{"compound": "Sc4N3F3", "space_group": "C2", "method": "DFT (PBEsol)", "volume of the conventional unit cell (Z = 2) [Å³]": 253.4, "volume per atom [Å³]": 12.67}
{"compound": "TlAuS2", "space_group": "P63/mmc", "method": "DFT (PBEsol)", "cell volume V [Å³]": 164.3, "number of formula units Z": 2}